With r²SCAN+rVV10, we obtain for CaSc2Te4 (Cmcm) an energy above hull of 41 meV/atom, a cohesive energy of 4.49 eV/atom, a density of 5.13 g/cm³ and a formation energy with spin-orbit coupling of -1.531 eV/atom.
With r2SCAN, we obtain for BaAcF5 (C2/c) an energy above hull of 55 meV/atom, a cohesive energy of 5.78 eV/atom, a density of 6.26 g/cm³ and a formation energy with spin-orbit coupling of -4.351 eV/atom.
With r²SCAN+rVV10, we obtain for Ba3AsP2 (P-62m) an energy above hull of 24 meV/atom, a cohesive energy of 4.06 eV/atom and a density of 4.46 g/cm³.
With r²SCAN+rVV10, we obtain for SnCs2As2 (Ibam) an energy above hull of 0.0 meV/atom, a cohesive energy of 2.83 eV/atom, a density of 4.52 g/cm³ and a formation energy with spin-orbit coupling of -0.597 eV/atom.
Calculations on ThGeI6 (P-31m) with r²SCAN+rVV10 yield an energy above hull of 52 meV/atom, a cohesive energy of 3.33 eV/atom, a density of 5.11 g/cm³ and a formation energy with spin-orbit coupling of -0.927 eV/atom.
With r2SCAN, we obtain for K2TlGa3F12 (R-3m) an energy above hull of 30 meV/atom, a cohesive energy of 4.14 eV/atom, a density of 4.33 g/cm³ and a formation energy with spin-orbit coupling of -2.856 eV/atom.
With r²SCAN+U, we obtain for Ti3Mn3Sb2O16 (P1) an energy above hull of 111 meV/atom, a density of 4.78 g/cm³ and a formation energy with spin-orbit coupling of -2.268 eV/atom.
With r²SCAN+rVV10, we obtain for K2AgAsI6 (R3) an energy above hull of 39 meV/atom, a cohesive energy of 2.45 eV/atom, a density of 4.41 g/cm³ and a formation energy with spin-orbit coupling of -0.761 eV/atom.
Calculations on iron metagermanate (FeGeO3) (C2/c) with r²SCAN+U yield an energy above hull of 39 meV/atom and a density of 4.74 g/cm³.
With r²SCAN+rVV10, we obtain for LaKGeS4 (P2_1) an energy above hull of 0.0 meV/atom, a cohesive energy of 4.60 eV/atom and a density of 3.43 g/cm³.
Calculations on Cr2GaAgO8 (P-3) with r2SCAN yield an energy above hull of 22 meV/atom, a cohesive energy of 4.56 eV/atom and a density of 4.23 g/cm³.
Calculations on MnTl2K2O6 (C2/m) with r2SCAN yield an energy above hull of 54 meV/atom, a cohesive energy of 3.76 eV/atom, a density of 6.26 g/cm³ and a formation energy with spin-orbit coupling of -1.372 eV/atom.
Calculations on Tl2CrNpO8 (Cmmm) with r2SCAN yield an energy above hull of 130 meV/atom, a cohesive energy of 4.67 eV/atom, a density of 8.68 g/cm³ and a formation energy with spin-orbit coupling of -1.781 eV/atom.
With r²SCAN+rVV10, we obtain for C22H28Cl6O2Sn2 (P-1) an energy above hull of 128 meV/atom, a cohesive energy of 4.53 eV/atom, a density of 1.95 g/cm³ and a formation energy with spin-orbit coupling of -0.276 eV/atom.
With r²SCAN+U, we obtain for orthorhombic potassium trifluoromanganate (Pnma) an energy above hull of 0.0 meV/atom and a density of 3.44 g/cm³. Experiment gives KMnF3 (perovskite, Pm-3m) a density of 3.38 g/cm³ (X-ray density).
Calculations on V2Fe2O7 (C2/m) with r²SCAN+U yield an energy above hull of 33 meV/atom and a density of 3.99 g/cm³.